Computed values

La7Br12Cl [R-3]; r2SCAN+rVV10; second-order elastic constant C11: 47.3 GPa; second-order elastic constant C12: 16.0 GPa; second-order elastic constant C13: 20.1 GPa; second-order elastic constant C33: 45.5 GPa; second-order elastic constant C44: 19.7 GPa; second-order elastic constant C14: 8.3 GPa
TaNb₂Fe₈Al [P3m1]; r²SCAN; second-order elastic constant C11: 300 GPa; second-order elastic constant C12: 105 GPa; second-order elastic constant C13: 94.1 GPa; second-order elastic constant C33: 319 GPa; second-order elastic constant C44: 72.2 GPa; second-order elastic constant C14: 0.9 GPa